First-principles data

Q: What does DFT (r2SCAN) give for Ti3NbGe2C2 (P3m1)?
A: The cell volume per atom is 13.5 Å³/atom.

Task: estimate the DFT (r2SCAN) result for CeCo₉Ga₄ (I4/mcm).
Answer: μ0M 0.82 T and DOS spin polarization at EF -52 %